Compound & Symmetry & System & Functional & Remark & Result \\
\hline
MnRhPtGa & F-43m & on the lattice of MnRhPtAl & r2SCAN & - & lowest optical phonon at the zone centre (negative if imaginary) 152.5 cm⁻¹ \\
strontium tantalum oxide SrTa4O11 & P6322 & - & r2SCAN & - & mean linear thermal expansion (100 K) 2.2 ppm/K; mean linear thermal expansion (200 K) 3.7 ppm/K; mean linear thermal expansion (300 K) 4.8 ppm/K; mean linear thermal expansion (400 K) 5.4 ppm/K; mean linear thermal expansion (500 K) 5.7 ppm/K; mean linear thermal expansion (700 K) 6.1 ppm/K \\
tin selenide Sn3Se4 & C2/m & -3% biaxial strain parallel to (001) & r2SCAN & - & volume 27.4 Å³/atom \\
Zn2Sn2Sb3P & C2 & holes & r2SCAN+SOC & The undoped crystal's own electrons and holes change the coefficient by 10 μV/K or more up to 10¹⁹ per cm³ at 600 K and up to 10¹⁹ at 900 K, and the second set's often at heavier doping and lower temperature too. Those values, of which some even have their sign reversed, hang on the gap, and on giving electrons and holes the same relaxation time. r2SCAN usually makes a gap too narrow. HSE06 gives these bands a gap of 0.55 eV & highest power factor over relaxation time (300 K) 4.9 ×10¹⁰ W/(m K² s); highest power factor over relaxation time (600 K) 19 ×10¹⁰ W/(m K² s); highest power factor over relaxation time (900 K) 39 ×10¹⁰ W/(m K² s) \\
Ba2HgIn3 & Cm & - & r2SCAN & - & bulk modulus 35 GPa \\
cobalt zirconium germanide Co2ZrGe2 & I4/mmm & -1.6% biaxial strain parallel to (110) & HSE06 & - & calculated band gap 0.00 eV \\
potassium thallium selenide KTlSe3 & Cmc21 & (110) face, 18.0 Å thick & HISS+SOC & - & calculated smallest direct gap 1.666 eV \\
Al2CS & I-42d & (110) surface, 7.1 Å film & rMS-RPBEl & - & surface ionization energy 5.05 eV \\